BaRuIrO6 (barium ruthenium iridium oxide) (P312) (at 600 K) was studied in r²SCAN, where its third-order force as a percentage of the second-order force for classical thermal displacements equals 23, its four-phonon scattering as a percentage of all scattering of heat-carrying phonons equals 15 and its wave-like tunneling share of κ_L in percent equals 12.